Calculated properties

| crystal | space group | method | cell volume [Å³] | number of formula units Z | volume per atom [Å³] |
|---|---|---|---|---|---|
| Mo3Fe3Ga2C2 | P-4m2 | DFT (PBE) | 126.8 | 1 | 12.68 |
| WMoS2Se2 | P-6m2 | rVV10 | 119.4 | 1 | 19.91 |